DFT results

mBEEF gives RbKTl2Br2Cl2 (P2/m) an alloy formation enthalpy from the P2/m parent compounds RbKTl2Cl4 and RbKTl2Br4 of 10.44 meV/atom.